First-principles data

Task: estimate the a learned potential result for amorphous Al69Si20Y11 oxide.
Answer: mass per unit volume 3.084 g/cm³, number of atoms per unit volume 81.027 atoms/nm³ and mean coordination number (CN) of cations 4.552

Q: What does DFT-r2SCAN give for orthorhombic LuNiAl2 [Cmcm]?
A: The per-axis rms displacement of Lu atoms from equilibrium at 0 K is 0.033 angstrom, the per-axis rms displacement of Ni atoms from equilibrium at 0 K is 0.041 angstrom and the per-axis rms displacement of Al atoms from equilibrium at 0 K is 0.050 angstrom.

Q: What does DFT-PBEsol give for tetragonal Ir2CoNiGe8 [I4/mmm]?
A: The volume is 16 Å³/atom.

Task: estimate the DFT-r2SCAN result for tetragonal MnNi3Ga2 [P4/mmm].
Answer: first-neighbor distance r(Ni–Ga) 2.47 angstrom and first-neighbor distance r(Mn–Ni) 2.53 angstrom

Task: estimate the DFT-r2SCAN result for tetragonal CoRhAl2 [P4/mmm].
Answer: first-neighbor distance r(Co–Al) 2.53 angstrom and first-neighbor distance r(Rh–Al) 2.53 angstrom

Q: What does DFT-HSE06 give for orthorhombic SrCu2GeSe4 [Ama2]?
A: The calculated band gap E_g is 1.7 eV.

Q: What does SevenNet-l3i5+D3(BJ) (machine-learned potential) give for Cu2HgTiSSe3 [Cm] (+1.5% shear strain between [001] and [010])?
A: The lowest Γ-point phonon frequency excluding acoustic modes (imaginary reported as negative) is 28.04 cm^-1.

Task: estimate the r²SCAN+rVV10 result for orthorhombic K2Al2Si3S10 [Fdd2].
Answer: magnitude of e²qQ/h at the Al site 3.86 MHz and Al NQR frequency ν_NQR (highest line) 1.14 MHz

Q: What does r²SCAN+rVV10 give for cubic TiRuTe [F-43m]?
A: The net magnetic moment μ is 0.0 μB/atom.

Q: What does DFT-PBEsol give for orthorhombic FeAlF5 [Immm]?
A: The lowest Γ-point phonon frequency excluding acoustic modes (imaginary reported as negative) is 39.40 cm^-1.

Task: estimate the DFT-r2SCAN result for Mn2TiSb [Fm-3m].
Answer: Mn magnetic moment 3.43 μB and Ti magnetic moment -1.37 μB

Q: What does r²SCAN+rVV10 give for C11H13N3O9Zn [P-1]?
A: The elastic stiffness constant C44 is 11.6 GPa, the elastic stiffness constant C55 is 6.3 GPa, the elastic stiffness constant C66 is 14.2 GPa, the elastic stiffness constant C14 is -0.7 GPa, the elastic stiffness constant C15 is -2.8 GPa and the elastic stiffness constant C16 is -5.0 GPa.

Task: estimate the DFT-r2SCAN result for tetragonal Zr3Mn2Al [P4/mmm].
Answer: enthalpy of formation -0.2 eV atom⁻¹

Q: What does r²SCAN+rVV10 give for monoclinic C9H15GdO12 [Cc]?
A: The B/G is 3.15, the speed of sound (longitudinal) is 4.95 km/s, the speed of sound (transverse waves) is 2.34 km/s, the v_m is 2.63 km/s, the θ_D is 388 K and the minimal lattice thermal conductivity (k_min) is 1.3 W/mK.

Q: What does DFT-PBEsol give for tetragonal LaRh2Si2N [I4/mmm] (under biaxial strain of +1.5% in the (100) plane)?
A: The lowest Γ-point phonon frequency excluding acoustic modes (imaginary reported as negative) is 101.1 cm^-1.

Task: estimate the DFT-r2SCAN result for hexagonal PrAgSn [P6_3mc].
Answer: density of states at the Fermi level 0.13 per eV per atom